First-principles data

crystal; symmetry; method; remark; result
inverse perovskite AlSc3N; -; HSE06; -; unit cell volume (Z = 1) 85.03 Å³
BaHfN2O8; C2/m; PBEsol; -; unit cell volume (Z = 2) 309.5 Å³
KScTi2O6; C2/c; MACE-MPA-0 (machine-learned potential); -; "unit cell volume 647.5 Å³; number of atoms in the cell 40; volume per atom 16.19 Å³"
NbMoCN; R3m; SevenNet-l3i5 (machine-learned potential); -; unit cell volume (hexagonal axes, 12 atoms) 130.3 Å³
Al2ZnCu4Ti; P4/mmm; r2SCAN+SOC; -; unit cell volume (Z = 1) 105.2 Å³
NbTiN2; P-6m2; r2SCAN; -; "unit cell volume (Z = 1) 41.27 Å³; volume per atom 10.32 Å³"
TiZrSr2O6; Fm-3m; PET-OMat-S (machine-learned potential); -; "unit cell volume 533.9 Å³; number of formula units Z 4"
Au2PtTi3; P4/mmm; PBEsol; -; "unit cell volume 97.63 Å³; number of formula units Z 1"
Sr4AsN4; C2; r2SCAN+rVV10; -; "unit cell volume 722.2 Å³; number of atoms in the cell 36"
Ti5B2C3; Cmmm; r2SCAN; -; unit cell volume (Z = 2) 209.4 Å³
Ga3InNSb3; P3m1; PBEsol; -; "unit cell volume 204.0 Å³; number of atoms in the cell 8"
Hf4RuAg3; P4/mmm; vdW-DF2; -; unit cell volume (8 atoms) 163.7 Å³
Sn3Ge2; P4/mbm; PBE; -; unit cell volume (10 atoms) 244.8 Å³
ZrOS; P63mc; rev-vdW-DF2; -; unit cell volume (Z = 2) 96.10 Å³
MgHgSe2; Cm; LDA; -; unit cell volume (16 atoms) 418.7 Å³
Ni2Sc2Si; Immm; r2SCAN; -; unit cell volume (Z = 2) 152.7 Å³
Mn2SrSb2; P-3m1; HSE06; "not the ground state; doubtful: it relaxed to a cell whose proportions differ from the given one's by over 8%"; "unit cell volume 147.8 Å³; number of atoms in the cell 5"
Zr2SnO2; I4/mmm; r2SCAN; -; "unit cell volume 159.8 Å³; number of formula units Z 2"
LaScI2Br2; Pm; SCAN+rVV10; -; "unit cell volume 201.8 Å³; number of atoms in the cell 6"
Ba2SrTe3; P-3m1; PBEsol; -; "unit cell volume 239.0 Å³; number of formula units Z 1"
Zn2MgS2Te; P3m1; LDA; -; "unit cell volume 136.5 Å³; number of atoms in the cell 6"
ZnHfZr; I4mm; r2SCAN+SOC; -; "unit cell volume (Z = 2) 119.6 Å³; volume per atom 19.94 Å³"
TaWO4; Cmmm; r2SCAN; -; unit cell volume (12 atoms) 137.3 Å³
NbTa3; Fm-3m; PET-OMAD-S (machine-learned potential); -; "unit cell volume 282.3 Å³; number of atoms in the cell 16"